BeGaBO4 (I212121) was studied in HSE06, where its calculated band gap equals 6.33 eV.

Within strained cells' stresses (r2SCAN+rVV10), NbSe2I2 (C2/m) is found to have a longitudinal modulus, as AMSET was given it of 40 GPa.

Within r2SCAN, YFeSi (Pnma) is found to have an electrons per atom (filled shells, Y 4d) of 2.3, a band centre from the Fermi level (filled shells, Y 4d) of -2.40 eV, an electrons per atom (filled shells, Fe 3d) of 6.7, a band centre from the Fermi level (filled shells, Fe 3d) of -2.76 eV, an electrons per atom (filled shells, Si 3p) of 3.3 and a band centre from the Fermi level (filled shells, Si 3p) of -2.90 eV.

A missing Cu atom in AgCuZnSnSe4 (I-4) (defect formation energy minimized over growth conditions) was studied in r2SCAN+rVV10 with HSE06 band edges, where its formation energy with Fermi level at valence band top (charge 0) equals 0.62 eV and its formation energy with Fermi level at valence band top (charge -1) equals 0.65 eV.

Within r2SCAN+rVV10, Ba2BeAlO3N (C2/m) is found to have a shear modulus of 34 GPa and a Young's modulus of 93 GPa.

C7H8O3S (P212121) was studied in HSE06, where its calculated least direct gap equals 4.52 eV and its calculated band gap with spin-orbit coupling equals 4.52 eV.

Ba2In2Se5 (Pbca) was studied in vdW-DF-cx, where its formation energy equals -1.28 eV per atom.

lithium stannate (Li2SnO3) (Cmc21) was studied in r2SCAN, where its volume equals 11.9 Å³ per atom.

Ce4ReBr5 (C2/m) was studied in r2SCAN+U, where its formation energy equals -1.56 eV per atom.

Ba3Bi2O (Pbam) was studied in r2SCAN+rVV10, where its elastic constant (C11) equals 53.1 GPa, its elastic constant (C12) equals 19.0 GPa, its elastic constant (C13) equals 23.4 GPa, its elastic constant (C22) equals 50.0 GPa, its elastic constant (C23) equals 22.1 GPa and its elastic constant (C33) equals 62.4 GPa.

gamma-sodium ferrite was studied in r2SCAN+U, where its rms displacement at 298 K (Na, c) equals 0.108 Å, its rms displacement at 298 K (Na, perpendicular to c) equals 0.150 Å, its rms displacement at 298 K (Fe, c) equals 0.082 Å, its rms displacement at 298 K (Fe, perpendicular to c) equals 0.089 Å, its rms displacement at 298 K (O, c) equals 0.098 Å and its rms displacement at 298 K (O, perpendicular to c) equals 0.118 Å.

Within HSE12s+SOC, Zr2CoAs4 (P-4m2) is found to have a calculated band gap of 0.00 eV.